DFT results

Formula & Symmetry & Case & Theory & Remark & Result \\
\hline
bismuth platinate & Fd-3m & interstitial oxygen (O_i) & DD-RSH-CAM & further charges may be stable & (−1/−2) CTL above the VBM 0.53 eV; (−1/−2) CTL below the CBM 1.92 eV \\
MgCdTe2 & Cm & tellurium-site vacancy (V_Te), site 2a: 0.31 0 0.44 & DD-RSH-CAM & further charges may be stable & (+2/0) CTL above the VBM 1.57 eV; (+2/0) CTL below the CBM 1.36 eV; (0/−2) CTL above the VBM 2.37 eV; (0/−2) CTL below the CBM 0.55 eV \\
MgCd3Te4 & P-43m & cadmium-site vacancy (V_Cd) & hybrid DFT (HSE06) & further charges may be stable & (+2/0) CTL above the VBM 0.37 eV; (+2/0) CTL below the CBM 1.62 eV; (0/−2) CTL above the VBM 0.70 eV; (0/−2) CTL below the CBM 1.30 eV \\
indium monosulfide & Pnnm & selenium replacing sulfur (Se_S) & r²SCAN with HSE06 band edges & - & (+2/0) CTL above the VBM 0.03 eV; (+2/0) CTL below the CBM 2.17 eV \\
silicon-I & - & complex formed by a carbon substitutional and a gold substitutional (C_Si–Au_Si) & DFT (r2SCAN) & - & (+1/0) CTL above the VBM 0.10 eV; (0/−1) CTL above the VBM 0.42 eV \\
a-O-In-Ga-Zn (14.3 at.% In, 14.3 at.% Ga and 14.3 at.% Zn, balance O) & - & C-for-O substitution, mean over sites & hybrid DFT (HSE06) & this method failed its lab check; a learned potential made the glass; often metastable & (−1/−2) CTL above the VBM 2.70 eV; (−1/−2) CTL below the CBM -0.01 eV; (+1/−1) CTL above the VBM 2.92 eV; (+1/−1) CTL below the CBM -0.23 eV; (0/−2) CTL above the VBM 2.95 eV; (0/−2) CTL below the CBM -0.26 eV \\
hafnium(IV) nitride & C2/m & hydrogen interstitial (H_i) & hybrid DFT (HSE06) & - & (+1/0) CTL above the VBM 1.89 eV; (+1/0) CTL below the CBM 0.00 eV \\
ZrSi2O6 & C2/c & interstitial silicon (Si_i) & DD-RSH-CAM & - & (0/−1) CTL above the VBM 6.82 eV; (0/−1) CTL below the CBM 2.36 eV; (−1/−2) CTL above the VBM 7.42 eV; (−1/−2) CTL below the CBM 1.76 eV \\
tetragonal barium titanium oxide & - & hafnium replacing barium (Hf_Ba) & hybrid DFT (HSE06) & further charges may be stable; By its imaginary polar vibration the perfect crystal would distort at 0 K, and these numbers are for the undistorted form & (+2/+1) CTL above the VBM 3.26 eV; (+2/+1) CTL below the CBM 0.09 eV \\
Rb3Sb2Br9 & P21/c & antimony-site vacancy (V_Sb), site multiplicity 4, Wyckoff letter e, coordinates 0.32 0.51 0.15 & hybrid DFT (HSE06) & further charges may be stable & (−1/−3) CTL above the VBM 1.26 eV; (−1/−3) CTL below the CBM 1.50 eV \\
pseudowollastonite-type barium germanate & - & oxygen-site vacancy (V_O), frac. coords [0.22, 0.41, 0.39], Wyckoff symbol 8f & r²SCAN with HSE06 band edges & further charges may be stable & (+2/+1) CTL above the VBM 1.13 eV; (+2/+1) CTL below the CBM 4.29 eV; (+1/0) CTL above the VBM 2.03 eV; (+1/0) CTL below the CBM 3.39 eV \\
β-silicon nitride & - & titanium replacing silicon (Ti_Si) & DFT (r2SCAN) & - & (0/−1) CTL above the VBM 3.22 eV; (−1/−2) CTL above the VBM 4.75 eV \\
Mg3(BO3)F3 & P63/m & Si on B's site & hybrid DFT (HSE06) & - & (+1/0) CTL above the VBM 4.09 eV; (+1/0) CTL below the CBM 3.50 eV; (0/−1) CTL above the VBM 4.56 eV; (0/−1) CTL below the CBM 3.03 eV \\
C & Fd-3m & Al on C's site next to interstitial H & hybrid DFT (HSE06) & - & (0/−1) CTL above the VBM 4.40 eV; (0/−1) CTL below the CBM 0.90 eV; (−1/−2) CTL above the VBM 4.89 eV; (−1/−2) CTL below the CBM 0.41 eV \\
potassium calcium fluoride & Pnma & neodymium replacing calcium (Nd_Ca) & r²SCAN with HSE06 band edges & 4f levels left out & (+1/0) CTL above the VBM 8.05 eV; (+1/0) CTL below the CBM 0.91 eV; (0/−1) CTL above the VBM 8.51 eV; (0/−1) CTL below the CBM 0.45 eV \\
CdZnTe2 & Cm & interstitial Cd & hybrid DFT (HSE06) & - & (+2/+1) CTL above the VBM 0.84 eV; (+2/+1) CTL below the CBM 1.00 eV; (+1/0) CTL above the VBM 1.11 eV; (+1/0) CTL below the CBM 0.73 eV \\